{"formula": "Al2GeTe", "sg": "I-42d, no. 122", "xc": "r2SCAN+SOC", "undoped Seebeck coefficient with scattering by density of states (900 K) [μV/K]": -80}
{"formula": "CoGaO3 (cobalt gallium oxide)", "sg": "R-3, no. 148", "xc": "r2SCAN+U", "electrons per atom (filled shells, Co 3d)": 7.1, "band centre from the valence band top (filled shells, Co 3d) [eV]": -1.89, "electrons per atom (filled shells, Ga 4s)": 0.5, "band centre from the valence band top (filled shells, Ga 4s) [eV]": -6.07, "electrons per atom (filled shells, Ga 4p)": 0.7, "band centre from the valence band top (filled shells, Ga 4p) [eV]": -4.29}
{"formula": "Ca2Pd3AgGa4", "sg": "P-4m2", "case": "+1% biaxial strain in the (001) plane", "xc": "r²SCAN", "lattice constant a [Å]": 4.233, "lattice constant c [Å]": 10.74, "density [g/cm³]": 6.783, "mean distance to the nearest neighbour [Å]": 2.665, "shortest distance from Ga to its first shell of neighbours [Å]": 2.488, "longest distance from Ga to its first shell of neighbours [Å]": 2.572}
{"formula": "ordered K1.5Na0.5ThSe3", "sg": "C2/m, no. 12", "xc": "r2SCAN+rVV10", "mean Bader basin volume (K) [Å³]": 21.7, "mean Bader basin volume (Na) [Å³]": 10.0, "mean Bader basin volume (Th) [Å³]": 22.5, "mean Bader basin volume (Se) [Å³]": 41.3}